{"formula": "ScHf5Zr3", "sg": "P63/mcm", "xc": "r2SCAN meta-GGA", "volume of the conventional unit cell [Å³]": 403.6, "number of formula units Z": 2}
{"formula": "CaSc2Si2", "sg": "P4/mbm", "xc": "r2SCAN meta-GGA", "volume of the unit cell [Å³]": 210.8, "number of atoms in the cell": 10, "volume per atom [Å³]": 21.08}
{"formula": "ZrC2", "sg": "P6/mmm", "xc": "rSCAN", "volume of the conventional unit cell [Å³]": 29.27, "number of formula units Z": 1, "volume per atom [Å³]": 9.756}
{"formula": "Ca4Sn4Te7Se", "sg": "P4mm", "xc": "r2SCAN meta-GGA", "conventional cell volume [Å³]": 511.0, "number of atoms in the cell": 16}
{"formula": "c-BAs", "xc": "PET-MAD-S 1.6 (machine-learned potential)", "cell volume V [Å³]": 109.5, "number of atoms in the cell": 8}
{"formula": "Cd4Te3S", "sg": "P-43m", "xc": "SevenNet-l3i5 (machine-learned potential)", "volume of the unit cell (8 atoms) [Å³]": 269.8}
{"formula": "Ba3Lu2Se6", "sg": "I4/mmm", "xc": "r2SCAN meta-GGA", "unit cell volume (22 atoms) [Å³]": 729.2, "volume per atom [Å³]": 33.14}
{"formula": "SnTe", "sg": "P3m1", "xc": "r2SCAN+rVV10", "unit cell volume [Å³]": 71.20, "number of formula units Z": 1}
{"formula": "NiW", "sg": "Pm-3m", "xc": "SCAN+rVV10", "conventional cell volume (2 atoms) [Å³]": 25.89}
{"formula": "La8N4O3Se3", "sg": "Pm", "xc": "DFT (PBEsol)", "unit cell volume (18 atoms) [Å³]": 389.2}
{"formula": "Sr2Hf2Ta2O11", "sg": "C2/c", "xc": "HSE06 hybrid DFT", "unit cell volume [Å³]": 858.2, "number of atoms in the cell": 68}
{"formula": "AgCuAl", "sg": "I4mm", "xc": "r2SCAN meta-GGA", "cell volume (6 atoms) [Å³]": 85.87, "volume per atom [Å³]": 14.31}
{"formula": "CsSb3F10", "sg": "C2/m", "xc": "r2SCAN+rVV10", "cell volume [Å³]": 531.7, "number of atoms in the cell": 28}
{"formula": "Tm2Sc3S5", "sg": "R-3m", "xc": "DFT (PBE)", "conventional cell volume (hexagonal axes, Z = 3) [Å³]": 560.4}
{"formula": "AgAlO2", "sg": "I-42d", "xc": "HSE06 hybrid DFT", "unit cell volume [Å³]": 203.9, "number of atoms in the cell": 16, "volume per atom [Å³]": 12.75}
{"formula": "Mo4Pt3Ag", "sg": "Cmm2", "xc": "r2SCAN meta-GGA", "volume of the conventional unit cell [Å³]": 245.3, "number of formula units Z": 2}
{"formula": "RbSbTe2", "sg": "R-3m", "xc": "r2SCAN+rVV10", "unit cell volume (hexagonal axes, 12 atoms) [Å³]": 442.1}
{"formula": "Ba2BiNbO6", "sg": "C2/m", "xc": "WC", "unit-cell volume (Z = 2) [Å³]": 314.2, "volume per atom [Å³]": 15.71}
{"formula": "Ga4Al3P3Sb4", "sg": "R3m", "xc": "SevenNet-0 (machine-learned potential)", "unit-cell volume (hexagonal axes, Z = 3) [Å³]": 1082}
{"formula": "Sr5Ca3Ru2N8", "sg": "P1", "xc": "Hartree-Fock", "volume of the conventional unit cell [Å³]": 324.6, "number of formula units Z": 1}
{"formula": "β-cristobalite SiO2", "sg": "I-42d", "xc": "r2SCAN meta-GGA", "volume of the unit cell (12 atoms) [Å³]": 180.4, "volume per atom [Å³]": 15.03}
{"formula": "HfTi3As2", "sg": "I4mm", "xc": "r2SCAN meta-GGA", "unit-cell volume [Å³]": 199.4, "number of atoms in the cell": 12}
{"formula": "C16H28N2S2Zn", "sg": "C2", "xc": "rVV10", "cell volume V [Å³]": 1811, "number of formula units Z": 4, "volume per atom [Å³]": 9.238}
{"formula": "SnMoS2Se2", "sg": "P-6m2", "xc": "DFT-LDA", "cell volume V [Å³]": 120.9, "number of atoms in the cell": 6}
{"formula": "VMoN2", "sg": "P-6m2", "xc": "SevenNet-0 (machine-learned potential)", "unit cell volume (4 atoms) [Å³]": 37.84, "volume per atom [Å³]": 9.460}
{"formula": "SiS2", "sg": "Pna21", "xc": "PET-MAD-S 1.6 (machine-learned potential)", "conventional cell volume (Z = 4) [Å³]": 265.3, "volume per atom [Å³]": 22.11}
{"formula": "Rh2As", "sg": "Fm-3m", "xc": "MACE-MPA-0 (machine-learned potential)", "conventional cell volume [Å³]": 186.4, "number of atoms in the cell": 12}
{"formula": "SiSSe", "sg": "P3m1", "xc": "PET-MAD-S 1.6+D3(BJ) (machine-learned potential)", "unit-cell volume [Å³]": 58.80, "number of atoms in the cell": 3}
{"formula": "TlIn2GaTe4", "sg": "I222", "xc": "HSE06 hybrid DFT", "volume of the unit cell [Å³]": 519.7, "number of atoms in the cell": 16}
{"formula": "ScMoSi", "sg": "P4/nmm", "xc": "DFT (PBEsol)", "unit-cell volume (6 atoms) [Å³]": 100.9}
{"formula": "CdGaSbTe", "sg": "R3m", "xc": "r2SCAN meta-GGA", "unit cell volume (hexagonal axes, Z = 3) [Å³]": 382.2}
{"formula": "MgCd2Se2Te", "sg": "Cm", "xc": "WC", "volume of the conventional unit cell [Å³]": 362.9, "number of formula units Z": 2}